Calculated properties

HSE06 hybrid DFT predicts that LiIn2VCl5 in Cmc21 has a computed least direct gap of 2.23 eV.
HSE06 hybrid DFT gives C13H12ClNO3S in #2 a computed least direct gap of 4.19 eV and a computed band gap with spin-orbit coupling of 4.15 eV.
r2SCAN+U+rVV10 predicts that CsK2MnCl5 in I4/mcm has a computed least direct gap of 4.79 eV.
HSE06 hybrid DFT gives YCu3Rh4O12 in #204 a computed least direct gap of 1.22 eV, a computed band gap with spin-orbit coupling of 1.14 eV and a computed least direct gap with spin-orbit coupling of 1.14 eV.
HSE06 hybrid DFT gives Ga2Te3 in Cc a computed least direct gap of 1.51 eV.
GW (G₀W₀@r2SCAN) gives MgNb2S4 in #58 a computed least direct gap of 1.43 eV, a quasiparticle weight at valence top of 0.75, a quasiparticle weight at conduction bottom of 0.76, a computed band gap with spin-orbit coupling of 0.96 eV and a computed least direct gap with spin-orbit coupling of 1.38 eV.
r2SCAN+rVV10 predicts that Cu2As4S3Cl2 in #11 has a computed least direct gap of 1.62 eV.
HSE06 hybrid DFT predicts that Ni2CoMn3(PO4)6 in P1 has a computed least direct gap of 2.14 eV.
HSE06 hybrid DFT gives wulfenite (PbMoO4) a computed least direct gap of 3.89 eV, a computed band gap with spin-orbit coupling of 3.59 eV and a computed least direct gap with spin-orbit coupling of 3.73 eV.
HSE06 hybrid DFT predicts that C15H18O7 in #4 has a computed least direct gap of 5.05 eV and a computed band gap with spin-orbit coupling of 5.03 eV.
HSE06 hybrid DFT predicts that LiAgZn2F6 in C2/c has a computed least direct gap of 4.01 eV, a computed band gap with spin-orbit coupling of 3.88 eV and a computed least direct gap with spin-orbit coupling of 3.92 eV.
HSE06 hybrid DFT gives C32H28Cl2CuN4O2 in #2 a computed least direct gap of 2.52 eV.
HSE06 hybrid DFT gives SrGaTaO5 in #15 a computed least direct gap of 5.31 eV.
HSE06 hybrid DFT gives Zn2Ta2O7 in #12 a computed least direct gap of 5.26 eV and a computed band gap with spin-orbit coupling of 5.12 eV.
HSE06 hybrid DFT gives Fr2RhO3 in #63 a computed least direct gap of 2.07 eV.
HSE06 hybrid DFT gives Gd3BiRu4O14 in #166 a computed least direct gap of 1.62 eV.